First-principles data

According to PBEsol+DMFT, WMo2O8 in P-3m1, trigonal has a linear specific heat coefficient γ of 7.84 mJ/(mol K²).
According to r2SCAN, Hf3Cu in P4/mmm, tetragonal has an energy above the ground-state hull of 41 meV atom⁻¹, an E_coh of 5.82 eV/atom, a N(EF) of 0.69 per eV per atom, a Sommerfeld parameter γ from the bare DOS at EF of 6.48 mJ/(mol K²), a volumetric mass density of 12.79 g/cm³ and a formation energy with SOC of -0.077 eV/atom.
At the r2SCAN level, Ca2CuAl3 in P6_3/mmc, hexagonal shows an energy above the ground-state hull of 9 meV atom⁻¹, an E_coh of 3.47 eV/atom, a N(EF) of 0.31 per eV per atom, a Sommerfeld parameter γ from the bare DOS at EF of 4.32 mJ/(mol K²) and a volumetric mass density of 3.12 g/cm³.
At the PBEsol+DMFT level, Pt3Pd in I4/mmm, tetragonal (-1.5% biaxial strain in the (001) plane) shows a linear specific heat coefficient γ of 18.208 mJ/(mol K²).
According to r2SCAN, Hf3Zr6O in Cmc21 has an energy above the ground-state hull of 27 meV atom⁻¹, an E_coh of 6.20 eV/atom, a N(EF) of 0.54 per eV per atom, a Sommerfeld parameter γ from the bare DOS at EF of 12.7 mJ/(mol K²), a volumetric mass density of 8.66 g/cm³ and a formation energy with SOC of -0.598 eV/atom.
At the r2SCAN+rVV10 level, amorphous 46B2O3·29.2SiO2·24.8BaO (remark: a learned potential made the glass) shows a vibrational entropy at room temperature of 1.88 k_B per atom and a zero-point energy of 112 meV atom⁻¹.
At the r2SCAN level, Ag5Se2F2 in C2/m, monoclinic shows an energy above the ground-state hull of 58 meV atom⁻¹, an E_coh of 2.91 eV/atom, a N(EF) of 0.35 per eV per atom, a Sommerfeld parameter γ from the bare DOS at EF of 7.38 mJ/(mol K²) and a volumetric mass density of 6.68 g/cm³.
At the r2SCAN level, W5As4 in I4/m, tetragonal shows an energy above the ground-state hull of 30 meV atom⁻¹, an E_coh of 5.74 eV/atom, a N(EF) of 0.34 per eV per atom, a Sommerfeld parameter γ from the bare DOS at EF of 7.20 mJ/(mol K²), a volumetric mass density of 13.28 g/cm³ and a formation energy with SOC of -0.019 eV/atom.